MoS4Se4W3 [No. 187] / r2SCAN+rVV10 / ΔH_f -0.79 eV per atom
MnS3Sr2 [No. 62] / r2SCAN meta-GGA / ΔH_f -2.00 eV per atom
H4O12PbS3 [No. 2] / r2SCAN+rVV10 / ΔH_f -1.35 eV per atom
MgPb2SSe2 [No. 156] / TPSS / ΔH_f -0.83 eV per atom
AlTiY2 [No. 51] / r2SCAN meta-GGA / ΔH_f -0.09 eV per atom
Zr4Ta2Si3C2 [C2] / DFT-LDA (remark: doubtful: it includes the strain energy of another functional's geometry) / ΔH_f -0.39 eV per atom
D022 Al3Nb / r2SCAN meta-GGA / ΔH_f -0.48 eV per atom
In3MgPt12 [No. 123] / r2SCAN meta-GGA / ΔH_f -0.48 eV per atom
HgInSbSe [No. 160] / rMS-RPBEl / ΔH_f -0.17 eV per atom
AlO7Si2Y [No. 5] / DFT (PBEsol) / ΔH_f -3.10 eV per atom
ScZr7 [No. 71] / MACE-MPA-0 (machine-learned potential) / ΔH_f 0.02 eV per atom
Mg2Zn3O8H8Br6 [P-1] / r2SCAN+rVV10 / ΔH_f -1.33 eV per atom
Au2SbSe3 [No. 12] / r2SCAN+rVV10 / ΔH_f -0.10 eV per atom
F6Na2O16SiW4Zn4 [No. 12] / HSEsol / ΔH_f -2.33 eV per atom
chalcopyrite InLiS2 / TM / ΔH_f -1.01 eV per atom
Ag2GeS3 [No. 36] / BLYP / ΔH_f -0.26 eV per atom; vs experiment: formation enthalpy -198 kJ/mol (298 K, EMF)